Calculated properties

| compound | space group | system | method | remark | result |
|---|---|---|---|---|---|
| GaZrSe | No. 139 | - | r²SCAN | - | cell volume per atom 19.2 Å3/atom |
| L12 VPd3 | - | - | r²SCAN | - | position of the reflectivity dip 440 nm; reflectance at the local minimum of the reflection spectrum 55 % |
| Sc6TeSe3S2 | No. 12 | - | r²SCAN | - | Fermi-level DOS including spin-orbit effects 0.58 per eV per atom |
| Sr4Sb2O9 | P21/c | - | HSE | - | calculated direct gap Eg^dir 3.37 eV |
| Pb3CdBi | P21/m | on the lattice of In3CdBi | AM05 | - | calculated bandgap 0.00 eV |
| MgZnS2 | P-4m2 | - | G0W0@r2SCAN (with r2SCAN's spin-orbit coupling added) | - | calculated lowest direct G₀W₀ quasiparticle gap including SOC 4.51 eV; lowest direct bandgap relative to the fundamental bandgap (one-shot GW with spin-orbit interaction) 0.00 eV |
| Cu2HgSiSe2S2 | C2 | - | GW (G0W0@r2SCAN) | - | quasiparticle weight at the valence band maximum 0.70; spectral weight of the quasiparticle peak at the CBM 0.77 |
| LuBiO3 | No. 62 | V_O, Wyckoff 8d, x = 0.18, y = 0.56, z = 0.67 | r2SCAN with HSE06 band edges | further charges may be stable | emission bandwidth at room temperature for hole capture by a center of charge 0 0.50 eV |
| Mg2AsPO7 | No. 8 | - | r²SCAN | - | Vzz(Mg) 1.47 ×10²¹ V/m²; Mg-site field-gradient asymmetry parameter 0.97; modulus of the magnesium nuclear quadrupole coupling e²Qq/h 7.09 MHz; frequency of the uppermost Mg NQR line 1.89 MHz; Vzz(As) 19.3 ×10²¹ V/m²; As-site field-gradient asymmetry parameter 0.05 |
| Ca2MgRhO6 | No. 12 | - | r²SCAN | - | cell volume per atom 11.4 Å3/atom |
| ScMgCu4In2 | P4/mmm | - | r²SCAN | - | elastic stiffness constant C11 182 GPa; elastic stiffness constant C12 29.2 GPa; elastic stiffness constant C13 84.8 GPa; elastic stiffness constant C33 130 GPa; elastic stiffness constant C44 71.6 GPa; elastic stiffness constant C66 19.6 GPa |
| TlCu(SeO4)(OH) | No. 11 | - | r²SCAN | - | bulk modulus B 32 GPa |
| ordered Mg0.5Zn0.5Mn (10-10) surface | No. 156 | - | r²SCAN | - | γ_surf 1.20 J/m2 |
| WNi4 | I4/m | - | r²SCAN | - | bulk modulus B 262 GPa |
| Sc2Ru5AlB2 | P4/mbm | - | r²SCAN | - | partial DOS of Sc 3d states at EF per eV and Sc atom 0.45; partial DOS of Ru 4d states at EF per eV and Ru atom 1.14; partial DOS of Al 3p states at EF per eV and Al atom 0.26; partial DOS of B 2p states at EF per eV and B atom 0.19 |
| amorphous Si65Al35 oxynitride with 22% N | - | - | r2SCAN+rVV10 | a learned potential made the glass | ρ 2.73 g/cm³ |
| C12H8AgN3O5 | No. 2 | - | r2SCAN+rVV10 shifted to the HSE06 gap | - | n (λ = 589 nm, E at 49° to a) 2.66; n (λ = 589 nm, E at 42° to a) 1.45; refractive index at 589 nm at 40° to the c axis 2.08 |
| Ruddlesden–Popper Sr3V2O7 | - | - | a test of r2SCAN+U's magnetic order (no splitting calculated) | not an altermagnet | average altermagnetic splitting ⟨ΔE⟩ from HSE06 0.000 eV |
| Ag6HgF12 | No. 148 | - | HSE | - | calculated bandgap 0.00 eV |
| Rb2LiHgBr5 | No. 36 | - | r2SCAN+rVV10 | - | hull distance 16 meV/atom; cohesive energy 2.73 eV per atom; mass density 4.50 g/cm³; DFT+SOC formation energy -1.452 eV per atom |
| Ba4AsS2Br | P2/m | - | r2SCAN+rVV10 | - | energy separation between the two highest valence bands 0.28 eV |
| Cs4HgGa12Sb6P4 | No. 217 | temperature: 900, bands: hse06, carriers: electrons, doping: 19 | strained cells' levels (r2SCAN, without spin-orbit coupling) | - | electron deformation potential 2.7 eV |
| Ba2ZnSbP | No. 11 | at T = 300 K | r2SCAN+rVV10 | - | cutoff frequency for 50% of the phonon heat transport in 100 nm grains 51 cm^-1; cutoff frequency for 90% of the phonon heat transport in 100 nm grains 105 cm^-1 |
| Sc2S | P63mc | N substituting for S, 1 in 8 | HSE | doubtful: the cell isn't fully relaxed | DOS within ~0.4 eV of EF 0.624 states/eV per atom |